Calculated properties

monoclinic SrV2O6 (C2/c), conduction electrons by r2SCAN + SOC -> thermopower at 900 K for a doping level of 1e+18 cm⁻³ -840 uV/K, thermopower at 900 K for a doping level of 1e+19 cm⁻³ -642 uV/K, thermopower at 900 K for a doping level of 1e+20 cm⁻³ -443 uV/K, thermopower at 900 K for a doping level of 1e+21 cm⁻³ -246 uV/K
CaZnO2 (P3121), holes by HSE06 + SOC (remark: The holes are so heavy that they may hop rather than move in bands, which the calculation assumes) -> thermopower at 900 K for a doping level of 1e+18 cm⁻³ 891 uV/K, thermopower at 900 K for a doping level of 1e+19 cm⁻³ 693 uV/K, thermopower at 900 K for a doping level of 1e+20 cm⁻³ 495 uV/K, thermopower at 900 K for a doping level of 1e+21 cm⁻³ 296 uV/K
rhombohedral RbTmS2 (R-3m), free holes by r2SCAN + SOC -> thermopower at 900 K for a doping level of 1e+18 cm⁻³ 705 uV/K, thermopower at 900 K for a doping level of 1e+19 cm⁻³ 508 uV/K, thermopower at 900 K for a doping level of 1e+20 cm⁻³ 314 uV/K, thermopower at 900 K for a doping level of 1e+21 cm⁻³ 150 uV/K
monoclinic BiIn3S6 (P2_1/m), conduction electrons by HSE06 + SOC -> thermopower at 900 K for a doping level of 1e+18 cm⁻³ -647 uV/K, thermopower at 900 K for a doping level of 1e+19 cm⁻³ -448 uV/K, thermopower at 900 K for a doping level of 1e+20 cm⁻³ -250 uV/K, thermopower at 900 K for a doping level of 1e+21 cm⁻³ -69 uV/K
orthorhombic MoO2F2 (Pmc2_1), conduction electrons by r2SCAN + SOC -> thermopower at 900 K for a doping level of 1e+18 cm⁻³ -709 uV/K, thermopower at 900 K for a doping level of 1e+19 cm⁻³ -511 uV/K, thermopower at 900 K for a doping level of 1e+20 cm⁻³ -312 uV/K, thermopower at 900 K for a doping level of 1e+21 cm⁻³ -114 uV/K
rhombohedral Ca2Ti7O16 (R-3), free holes by r2SCAN + SOC -> thermopower at 900 K for a doping level of 1e+18 cm⁻³ 812 uV/K, thermopower at 900 K for a doping level of 1e+19 cm⁻³ 614 uV/K, thermopower at 900 K for a doping level of 1e+20 cm⁻³ 416 uV/K, thermopower at 900 K for a doping level of 1e+21 cm⁻³ 222 uV/K
monoclinic Na2GeS3 (P2_1/c), conduction electrons by HSE06 + SOC -> thermopower at 900 K for a doping level of 1e+18 cm⁻³ -632 uV/K, thermopower at 900 K for a doping level of 1e+19 cm⁻³ -436 uV/K, thermopower at 900 K for a doping level of 1e+20 cm⁻³ -253 uV/K, thermopower at 900 K for a doping level of 1e+21 cm⁻³ -106 uV/K
cubic Ba2CaSeO6 (Fm-3m), conduction electrons by r2SCAN + SOC -> thermopower at 900 K for a doping level of 1e+18 cm⁻³ -584 uV/K, thermopower at 900 K for a doping level of 1e+19 cm⁻³ -387 uV/K, thermopower at 900 K for a doping level of 1e+20 cm⁻³ -209 uV/K, thermopower at 900 K for a doping level of 1e+21 cm⁻³ -111 uV/K
HgGa4As4Se (R3m), electrons by r2SCAN + SOC (remark: The undoped crystal's own electrons and holes change the coefficient by 10 μV/K or more up to 10¹⁸ per cm³ at 900 K, and the second set's often at heavier doping and lower temperature too. Those values hang on the gap, and on giving electrons and holes the same relaxation time. r2SCAN usually makes a gap too narrow. HSE06 gives these bands a gap of 0.90 eV) -> thermopower at 900 K for a doping level of 1e+18 cm⁻³ -243 uV/K, thermopower at 900 K for a doping level of 1e+19 cm⁻³ -125 uV/K
LiN3 (C2/m), holes by HSE06 + SOC -> thermopower at 900 K for a doping level of 1e+18 cm⁻³ 816 uV/K, thermopower at 900 K for a doping level of 1e+19 cm⁻³ 618 uV/K, thermopower at 900 K for a doping level of 1e+20 cm⁻³ 421 uV/K, thermopower at 900 K for a doping level of 1e+21 cm⁻³ 237 uV/K
tetragonal CuGa3P2Se2 (P-4m2), conduction electrons by HSE06 + SOC -> thermopower at 900 K for a doping level of 1e+18 cm⁻³ -540 uV/K, thermopower at 900 K for a doping level of 1e+19 cm⁻³ -350 uV/K, thermopower at 900 K for a doping level of 1e+20 cm⁻³ -193 uV/K, thermopower at 900 K for a doping level of 1e+21 cm⁻³ -109 uV/K
kermesite (Sb2OS2) (P-1), holes by HSE06 + SOC -> thermopower at 900 K for a doping level of 1e+18 cm⁻³ 675 uV/K, thermopower at 900 K for a doping level of 1e+19 cm⁻³ 476 uV/K, thermopower at 900 K for a doping level of 1e+20 cm⁻³ 280 uV/K, thermopower at 900 K for a doping level of 1e+21 cm⁻³ 101 uV/K
monoclinic SnW2O8 (P2/c), free holes by r2SCAN + SOC (remark: The holes are so heavy that they may hop rather than move in bands, which the calculation assumes) -> thermopower at 900 K for a doping level of 1e+18 cm⁻³ 875 uV/K, thermopower at 900 K for a doping level of 1e+19 cm⁻³ 676 uV/K, thermopower at 900 K for a doping level of 1e+20 cm⁻³ 478 uV/K, thermopower at 900 K for a doping level of 1e+21 cm⁻³ 279 uV/K
wurtzite GaSb, conduction electrons by HSE06 + SOC -> thermopower at 900 K for a doping level of 1e+18 cm⁻³ -358 uV/K, thermopower at 900 K for a doping level of 1e+19 cm⁻³ -324 uV/K, thermopower at 900 K for a doping level of 1e+20 cm⁻³ -207 uV/K, thermopower at 900 K for a doping level of 1e+21 cm⁻³ -114 uV/K
orthorhombic Rb2LiVO4 (Cmc2_1), free holes by HSE06 + SOC (remark: The holes are so heavy that they may hop rather than move in bands, which the calculation assumes) -> thermopower at 900 K for a doping level of 1e+18 cm⁻³ 834 uV/K, thermopower at 900 K for a doping level of 1e+19 cm⁻³ 635 uV/K, thermopower at 900 K for a doping level of 1e+20 cm⁻³ 437 uV/K, thermopower at 900 K for a doping level of 1e+21 cm⁻³ 238 uV/K
Li2B2Se5 (C2/c), electrons by r2SCAN + SOC -> thermopower at 900 K for a doping level of 1e+18 cm⁻³ -637 uV/K, thermopower at 900 K for a doping level of 1e+19 cm⁻³ -440 uV/K, thermopower at 900 K for a doping level of 1e+20 cm⁻³ -247 uV/K, thermopower at 900 K for a doping level of 1e+21 cm⁻³ -84 uV/K